First-principles data

| crystal | space group | system | method | remark | result |
|---|---|---|---|---|---|
| Ca2LaRh | No. 62 | - | r2SCAN | - | resistivity times mean free path along worst axis 54.2 ×10⁻¹⁶ Ω m² |
| TiNi6Zn3 | No. 11 | - | r2SCAN | - | energy of formation -0.28 eV/atom |
| thorium (100) (Fm-3m) on FeNi3 (100) (Pm-3m) | - | - | r²SCAN+rVV10 | - | work of separation 4.03 J/m²; shortest distance across 2.77 Å; contact potential -1.13 eV |
| C16H12I2N4O2 | No. 2 | - | r²SCAN+rVV10 | - | volume 11.5 Å³/atom |
| SnP4O12 | No. 15 | - | r2SCAN | - | gap slope with pressure 72.3 meV/GPa; theoretical gap slope with log volume -2.48 eV; theoretical least direct gap slope with log volume -2.31 eV; hydrostatic bulk modulus 34.2 GPa |
| NaErS2 | No. 166 | at 300 K | r2SCAN | - | lattice thermal conductivity 4.4 W/(m K); isotopically pure lattice thermal conductivity 4.4 W/(m K); lattice thermal conductivity in 100 nm grains 3.2 W/(m K); lattice thermal diffusivity 2.5 mm²/s; isochoric heat capacity 1.75 MJ/(m³ K); heat capacity weighted anharmonic linewidth percent of frequency 1.9 |
| MgNi2P2 | No. 139 | - | r2SCAN | - | absorption of a small sphere in water (400 to 700 nm) 14 μm²/μm³; absorption of a small sphere in water (700 to 1350 nm) 9.7 μm²/μm³ |
| Sr3In2Sn2 | No. 12 | - | r2SCAN | - | energy of formation -0.66 eV/atom |
| ZnPbPAs | No. 160 | - | LDA | - | lowest optical phonon at the zone centre (negative if imaginary) 46.34 cm⁻¹ |
| Ca2PdInO6 | No. 14 | - | r2SCAN | - | nearest neighbours (Pd–O) 1.99 Å; nearest neighbours (In–O) 2.13 Å; nearest neighbours (Ca–O) 2.30 Å |
| HfCoGe | No. 62 | - | BEEF-vdW | - | density of states within about 0.4 eV of the Fermi level 0.735 states/eV per atom |
| Cu6FeGeS8 | No. 216 | - | r²SCAN+SOC | - | orbital moments (spins along a, Cu) 0.015 μB; orbital moments (spins along a, Fe) 0.030 μB |
| Cu2Mn3V(PO4)6 | No. 1 | - | r²SCAN+U | - | energy of formation -2.16 eV/atom |
| Ba3Zr2Se7 | I4/mmm | - | r²SCAN+rVV10 | - | electron mass (in the ab plane) 0.17 m_e |
| C12H24MgO2 | No. 2 | - | r²SCAN+rVV10 | - | electron mass (at 13° from [110]) 2.4 m_e; electron mass (at 12° from [1−10]) 3.1 m_e; electron mass (at 8° from the normal to the ab plane) 6.4 m_e |
| Y2Au3In5 | Cmc21 | - | r2SCAN | - | electrons per atom (filled shells, Y 4d) 2.1; band centre from the Fermi level (filled shells, Y 4d) -2.45 eV; electrons per atom (filled shells, Au 5d) 9.5; band centre from the Fermi level (filled shells, Au 5d) -5.30 eV; electrons per atom (filled shells, In 5s) 1.2; band centre from the Fermi level (filled shells, In 5s) -5.90 eV |
| RaCO3 | Pnma | - | r2SCAN | - | field gradient Vzz (Ra) 6.42 ×10²¹ V/m²; field gradient's asymmetry (Ra) 0.41; field gradient Vzz (C) 3.05 ×10²¹ V/m²; field gradient's asymmetry (C) 0.00 |
| Sc2Au3Ga5 | No. 72 | - | r2SCAN | - | shear modulus 22 GPa; Young's modulus 62 GPa |
| Ni3Pd | No. 69 | - | r2SCAN | - | volume 11.7 Å³/atom |
| CaNiGeSi2 | I4mm | - | r2SCAN | - | bulk modulus 98 GPa |
| CaRh3Ga2 | P6/mmm | - | r2SCAN | - | volume 17.1 Å³/atom |
| interface of β-(Al0.625Ga0.375)2O3 with β-(In0.125Ga0.875)2O3, pseudomorphic on β-Ga2O3(010) | - | - | a dielectric-dependent hybrid+SOC | this method failed a lab check: barrier for holes | hole barrier from the first layer into the second -0.032 eV |
| Pd3Au2Zn | No. 65 | - | r2SCAN | - | plasma frequency 5.48 eV; rms Fermi velocity 9.75 ×10⁵ m/s; resistivity times mean free path 16.3 ×10⁻¹⁶ Ω m²; lowest plasma frequency 5.01 eV; highest plasma frequency 5.95 eV; resistivity times mean free path along best axis 13.3 ×10⁻¹⁶ Ω m² |
| TaFeRh2 | No. 123 | - | MACE-MPA-0 (machine-learned potential) | without LO-TO splitting | top optical phonon 207 cm-1 |